DFT results

Crystal; Theory; Remark; Work of separation [J/m²]
Pmmn Cu3Ge(100) on P42/mnm ZnSb2O6(101); r²SCAN+rVV10; this method failed a lab check: work of separation; 1.18